Si-doped AlGaN (30% Al, [Si] = 10^19.5 cm⁻³) grown at 900 °C with Δμ(N) = −1 eV | r2SCAN (Freysoldt) | log10 of the free electron concentration in cm⁻³ 19.43 | thermodynamic supersaturation of the donor impurity 0.517 eV
Si-doped AlGaN (81% Al, [Si] = 10^18 cm⁻³) grown at 1050 °C with Δμ(N) = −0.3 eV | r2SCAN (Freysoldt) | log10 of the free electron concentration in cm⁻³ 16.75 | thermodynamic supersaturation of the donor impurity 0.217 eV